At the DFT-r2SCAN level, Mg$_3$Co$_2$ (space group No. 213) shows a cell volume V (20 atoms) of 311.8 Å³.
According to DFT-r2SCAN, Sr$_7$AuGa$_{16}$Te$_{16}$Se$_{16}$ (space group No. 3) has a unit-cell volume of 1706 Å³ and a number of atoms in the cell of 56.
According to DFT (LDA), ordered GaTe$_{0.5}$Se$_{0.5}$ (space group No. 10) has a unit cell volume of 210.0 Å³ and a number of atoms in the cell of 8.
At the r2SCAN+D4 level, VO(PO$_4$)·H$_2$O (space group No. 4) shows a unit cell volume (20 atoms) of 225.2 Å³.
At the r2SCAN+rVV10 level, IrTaO$_5$ (space group No. 129) shows a conventional cell volume of 181.4 Å³ and a number of atoms in the cell of 14.
According to SevenNet-l3i5 (machine-learned potential), InSn$_2$Sb (space group No. 122) has a conventional cell volume (Z = 4) of 608.8 Å³.
At the MACE-MPA-0 (machine-learned potential) level, TaMoIr$_2$ (space group No. 47) shows a cell volume V (4 atoms) of 62.49 Å³ and a volume per atom of 15.62 Å³.
At the r2SCAN+U level, Cu(PF$_6$)F (space group No. 74) shows a volume of the conventional unit cell of 465.1 Å³ and a number of formula units Z of 4.
At the HSE06+D3 level, ordered MgSe$_{0.2}$S$_{0.8}$ (space group No. 139) shows a volume of the unit cell of 345.4 Å³ and a number of atoms in the cell of 20.
According to DFT (LDA), CoCuSn8 (space group C222) has a volume of the conventional unit cell of 439.7 Å³ and a number of atoms in the cell of 20.
According to DFT-r2SCAN, Ag$_7$Al$_3$ (space group No. 25) has a volume of the unit cell (Z = 1) of 167.8 Å³ and a volume per atom of 16.78 Å³.
At the DFT-r2SCAN level, Zr3Bi2Sb (space group Cmcm) shows a unit cell volume of 595.2 Å³, a number of formula units Z of 4 and a volume per atom of 24.80 Å³.
According to rVV10, molybdenum diselenide (space group No. 166) has a volume of the unit cell (hexagonal axes) of 188.7 Å³ and a number of formula units Z of 3.
According to DFT-r2SCAN, Sc$_2$Zr$_2$Co$_2$In$_5$ (space group No. 55) has a unit cell volume of 443.3 Å³ and a number of atoms in the cell of 22.
At the DFT-HSE06 level, LaTlSeTe (space group No. 187) shows a volume of the unit cell of 281.9 Å³, a number of atoms in the cell of 8 and a volume per atom of 35.23 Å³.
At the DFT (LDA) level, fcc molybdenum shows a unit cell volume of 60.69 Å³ and a number of atoms in the cell of 4.
At the DFT-r2SCAN level, BaAl$_4$S$_7$ (space group No. 15) shows a unit-cell volume (Z = 4) of 1211 Å³ and a volume per atom of 25.24 Å³.
According to RPBE, SiHfCN (space group No. 123) has a cell volume V (Z = 1) of 46.40 Å³.
According to DFT-r2SCAN, cubic PTO has a unit cell volume (5 atoms) of 61.14 Å³.
According to MS2, ZrFe$_2$Ga (space group No. 225) has a unit cell volume (16 atoms) of 214.3 Å³.
At the GFN1-xTB (tight binding) level, V$_5$MoC$_4$ (space group No. 83) shows a unit cell volume (Z = 1) of 93.77 Å³.
At the DFT-r2SCAN level, niobium phosphide (space group No. 109) shows a unit cell volume (Z = 4) of 127.7 Å³.
At the DFT-HSE06 level, VRu3 (space group Pm-3m) shows a unit cell volume (4 atoms) of 52.73 Å³.
According to DFT-r2SCAN, La$_2$EuPt$_3$Pb$_3$ (space group No. 38) has a conventional cell volume (Z = 2) of 445.3 Å³.